Calculated properties

Al2PtLi (space group Fm-3m, No. 225) by DFT (r2SCAN) => total magnetic moment 0.00 μB per formula unit
Ni5TiSc4 (space group P4/mmm, No. 123) by DFT (r2SCAN) => total magnetic moment 0.00 μB per formula unit
NaSbSe2 (space group C2/c, No. 15) by DFT (r2SCAN) => total magnetic moment 0.00 μB per formula unit
Bi2IBr (space group C2/m, No. 12) by r2SCAN+D4 => total magnetic moment 0.00 μB per formula unit
CuNi (space group Amm2, No. 38) by r2SCAN+rVV10 => total magnetic moment 0.40 μB per formula unit
Ba2Na2O (space group Ibam, No. 72) by DFT (r2SCAN) => total magnetic moment 0.00 μB per formula unit
Zr2P4O11F6 (space group C2/m, No. 12) by r2SCAN+rVV10 => total magnetic moment 0.00 μB per formula unit
cesium tin trichloride (space group Pna2_1, No. 33) by r2SCAN+rVV10 => total magnetic moment 0.00 μB per formula unit